Calculated properties

Crystal; Space group; Case; Method; Remark; Result
Ga3Rh4Mn; R-3m; -; r2SCAN; -; bulk modulus B 205 GPa
Ni2Ta3Si; Fd-3m; -; r2SCAN; -; "ratio of absorption cross-section to particle volume for a small sphere suspended in water at wavelengths of 400 to 700 nm 13 μm²/μm³; ratio of absorption cross-section to particle volume for a small sphere suspended in water at wavelengths of 700 to 1350 nm 4.2 μm²/μm³"
RhSe6Cl3; R-3c; -; HSE06; -; computed E_gap 2.60 eV
Al2FeCu2LiO6; R-3m; -; r2SCAN+U; -; "spin-spiral stabilization energy relative to the most stable collinear configuration 1.2 meV per magnetic atom; magnitude of the spin-spiral wave vector q 272 ° per nm; spin-spiral wavelength λ 13 Å; angular deviation δθ from collinearity for the nearest twisted spin pair in the magnetic spiral 78 deg"
Ir3YSi2; P6/mmm; -; HSE06; -; bulk modulus B 229 GPa
Co2HfY2; Immm; -; r2SCAN; -; "DOS at the Fermi level (SOC included) 0.81 per eV per atom; cohesive energy per atom with spin-orbit coupling (SOC) 4.76 eV atom⁻¹"
NbMn2Ba3O9; C2/m; -; r2SCAN+U; -; "E_hull 34 meV per atom; ρ 6.52 g/cc"
talc (Mg3Si4O12H2); P-1; -; r2SCAN+rVV10; without LO-TO splitting; highest optical phonon frequency at Γ 3822 1/cm
NaAgMn2Cl6; R3; -; r2SCAN+U; -; "V_zz at the Na nucleus 0.40 ×10²¹ V/m²; asymmetry parameter η of the Na EFG tensor 0.00; magnitude of e²qQ/h at the Na site 1.02 MHz; frequency of the uppermost Na NQR line 0.508 MHz; V_zz at the Ag nucleus 4.61 ×10²¹ V/m²; asymmetry parameter η of the Ag EFG tensor 0.00"
U2MgRb2S6; C2/m; -; r2SCAN+rVV10; -; V/N 28.6 Å³ per atom
SnIn10S14; Pm; -; r2SCAN; -; "ε_inf 7.69; minimum optical vibrational frequency 15 1/cm; maximum phonon frequency ω_max at Γ (with NAC) 333 1/cm; largest principal refractive index 2.79; mean Born dynamical charge on In 3.26 e"
Ca3Sr5Te8; R-3m; T/K = 300; r2SCAN+rVV10; -; "wavenumber below which vibrational modes carry 50% of the heat current 50 1/cm; wavenumber below which vibrational modes carry 90% of the heat current 91 1/cm"
C8H12F6N4O6S2Zn; P-1; -; r2SCAN + spin-orbit coupling; -; E_g (r2SCAN+SOC) 5.09 eV
SrRbBr3; Pnma; -; r2SCAN; -; "shear modulus 7 GPa; E-modulus 19 GPa"
WNb2B2; P4/mbm; -; r2SCAN; -; "optical reflectivity R at 450 nm 52 %; optical reflectivity R at 550 nm 51 %; optical reflectivity R at 633 nm 54 %; optical reflectivity R at 650 nm 55 %"
LiRhCl4; P2/m; -; r2SCAN + spin-orbit coupling; -; E_g (r2SCAN+SOC) 1.49 eV
Au6Ag2Sb; Cmmm; -; r2SCAN; -; "Sb 5p orbital occupancy per atom 3.4; occupied Sb 5p band centre relative to E_F -4.40 eV"
CaFeRuGe2; I-4m2; -; r2SCAN; -; "stiffness coefficient c11 173 GPa; stiffness coefficient c12 78.8 GPa; stiffness coefficient c13 73.0 GPa; stiffness coefficient c33 162 GPa; stiffness coefficient c44 58.9 GPa; stiffness coefficient c66 70.1 GPa"
Ni2BiBP2O10; P2_1/m; temperature: 300, grain: 20, mass of: Bi, mass: 59.0; Boltzmann equation in r2SCAN+U, with Bi's mass set to 59; without scattering by spins; "r2SCAN+U phonon thermal conductivity in the b direction at 300 K from the Boltzmann transport equation with one element's atomic mass changed 3.14 W m-1 K-1; r²SCAN+U Boltzmann transport lattice thermal conductivity κ_lat along c at 300 K with one element assigned a different mass 4.09 W m-1 K-1; orientation-averaged lattice thermal conductivity κ_lat with boundary scattering in 20 nm grains and a modified mass for one element (r²SCAN+U, BTE, T = 300 K) 1.94 W m-1 K-1"
Zn2Rh5NiB2; P4/mbm; -; r2SCAN; -; "ρ × λ (worst axis) 33.3 ×10⁻¹⁶ Ω m²; current spin polarisation P 17 %"
PtRuTi2; Cmcm; -; r2SCAN; -; ρ × λ (worst axis) 18.1 ×10⁻¹⁶ Ω m²
Al2BeS4; I-4; -; r2SCAN; -; "density of states effective mass for electrons 0.43 mₑ; CB effective density of states at 300 K 7.2e+18 cm⁻³; energy difference between the first and second conduction bands 0.00 eV; hole mass 1.4 mₑ; hole DOS mass m_dh 6.6 mₑ; effective density of states at the valence band edge at 300 K 4.2e+20 cm⁻³"
CsTi2Br9; P2/c; -; r2SCAN+rVV10; -; "E_hull 2 meV per atom; atomization energy per atom 3.49 eV atom⁻¹; ρ 4.25 g/cc"
KCuS2O8; P-1; -; r2SCAN; -; "V_zz at the K nucleus -2.25 ×10²¹ V/m²; asymmetry parameter η of the K EFG tensor 0.27; magnitude of e²qQ/h at the K site 3.28 MHz; frequency of the uppermost K NQR line 1.66 MHz; V_zz at the Cu nucleus -16.9 ×10²¹ V/m²; asymmetry parameter η of the Cu EFG tensor 0.01"